First-principles data

According to r²SCAN+U, at the ground state's structure, BO$_{3}$SbSr$_{3}$ (space group P6$_{3}$/mmc, #194) has a predicted Ce³⁺ 5d level position below the host CBM of 0.88 eV.

At the PBEsol, at the ground state's structure level, KS$_{4}$SiY (space group P2$_{1}$, #4) shows a predicted Ce³⁺ 5d level position below the host CBM of 0.61 eV.

At the r²SCAN+U, at the ground state's structure level, H$_{6}$LaLiRb$_{2}$ (space group Fm-3m, #225) shows a predicted Ce³⁺ 5d level position below the host CBM of 0.28 eV.

At the r²SCAN+U, at the ground state's structure level, Cl$_{34}$La$_{12}$O (space group Pm, #6) shows a predicted Ce³⁺ 5d level position below the host CBM of 1.07 eV.

At the r²SCAN+U, at the ground state's structure level, Gd$_{2}$O$_{10}$Rb$_{5}$Sc$_{3}$ (space group C2/m, #12) shows a predicted Ce³⁺ 5d level position below the host CBM of 0.18 eV.

At the PBEsol, at the ground state's structure level, ordered Sr$_{0.5}$Ca$_{0.5}$O (space group P4/mmm, #123) shows a predicted Ce³⁺ 5d level position below the host CBM of 0.28 eV.